BaGe2O5 (Cmce); r2SCAN; total spin moment 0.00 μB/formula unit
CrAu3 (I4/mmm); r2SCAN (remark: other calculations of this phase find no net moment); total magnetic moment 4.30 μB per formula unit
V2FeCo (P4/mmm); SCAN; magnetic moment per formula unit 2.66 μB
K2OsBr6 (C2/m); PBEsol+SOC (remark: other calculations of this phase find no net moment); total magnetic moment 1.42 μB per formula unit
Sr8Zn2Ga (C2/m); r2SCAN; net magnetic moment 0.95 μB per formula unit
shandite-type Co3Sn2S2; vdW-DF2; magnetic moment 1.00 μB per formula unit
Sc4BiSb3 (Pm-3m); r2SCAN+rVV10; magnetic moment 0.00 μB per formula unit
rhombohedral CrCl3; rVV10; magnetic moment 3.0 μB per formula unit
Tl7RuP8O16F16 (C2/m); r2SCAN+rVV10; magnetic moment 1.00 μB/formula unit
anti-Ruddlesden-Popper Sr4Sb2O; r2SCAN+rVV10; total spin moment 0.00 μB/formula unit
Heusler Co2FeSi; optPBE-vdW; total magnetic moment per formula unit 5.32 μB
BaMn2P2O (P4/mmm); AM05; total spin moment per formula unit 0.00 μB
Al2O3 (P4/m); r2SCAN; magnetic moment 0.00 μB/formula unit
Zr3TaMoC5 (R3m); r2SCAN; net moment per formula unit 0.00 μB
Y3FeIn5 (P-62m); LDA (remark: not the ground state); net magnetic moment 1.23 μB per formula unit
CaMnO(AsO4) (C2/c); r2SCAN+U; magnetic moment 0.00 μB/formula unit
Sr2NiPuO6 (P21/c); r2SCAN+U; net magnetic moment 4.0 μB/formula unit
Ba2MgCl6 (P-31m); r2SCAN0; total spin moment 0.00 μB/formula unit
Ni8CN (Fm-3m); LDA (remark: another spin order may be lower); net magnetic moment 2.21 μB/formula unit
Ac2MnVO6 (R-3); r2SCAN+rVV10; magnetic moment per formula unit 6.0 μB
LaPdSi3 (I4mm); r2SCAN+rVV10; magnetic moment 0.00 μB per formula unit
SrCa7Pd2 (P4mm); r2SCAN; net moment per formula unit 0.00 μB
AlB2-type CrB2; PBEsol (remark: other calculations of this phase find no net moment); total spin moment 0.64 μB/formula unit
NiAsP (Cc); r2SCAN; net magnetic moment 0.00 μB per formula unit